First-principles data

Mo-Ni-Pt compound Mo2NiPt in Pmm2, pressurized to 2 GPa
functional: PBEsol+DMFT
electronic specific heat coefficient Cel/T: 9.456 mJ/(mol K²)

MgY3Ir2RhZn2 in Amm2
functional: PBEsol+DMFT
electronic specific heat coefficient Cel/T: 11.358 mJ/(mol K²)